Compound  Symmetry  Method  Result
rhombohedral PbAg₄  R-3m  MACE-MPA-0 (machine-learned potential)  conventional cell volume (hexagonal axes, Z = 3) 313.6 Å³; volume per atom 20.90 Å³
cubic RhIr₃Ta₁₂  Fm-3  PBEsol  unit cell volume (Z = 4) 1068 Å³
monoclinic ordered PbZn₁.₅Cd₀.₅O₃  C2  PBEsol  unit cell volume 315.1 Å³; number of atoms in the cell 24
InGa3N4  Cm  PET-OMAD-S+D3(BJ) (machine-learned potential)  unit cell volume 194.5 Å³; number of formula units Z 2
orthorhombic Al₂MoTi  Imm2  r²SCAN+SOC  volume of the unit cell (Z = 2) 124.0 Å³; volume per atom 15.51 Å³
monoclinic TiCuS₃  P2₁/m  r²SCAN+rVV10  unit cell volume (Z = 2) 187.1 Å³
tetragonal Ir₂LaGe₂  P4/nmm  r2SCAN  cell volume (Z = 2) 187.0 Å³; volume per atom 18.70 Å³
rhombohedral BiSbSTe₂  R3m  revPBE+D3  unit cell volume (hexagonal axes) 466.5 Å³; number of formula units Z 3
Kr  Fm-3m  r²SCAN+D3(BJ)  cell volume 185.3 Å³; number of atoms in the cell 4
hexagonal ZnGaNi₂  P6₃/mmc  r2SCAN  volume of the conventional unit cell 101.6 Å³; number of formula units Z 2
rhombohedral CoAuS₂  R-3m  PET-OMat-S (machine-learned potential)  unit cell volume (hexagonal axes, 12 atoms) 205.0 Å³
tetragonal MgNaSb  P4/nmm  r2SCAN  volume of the unit cell (6 atoms) 164.6 Å³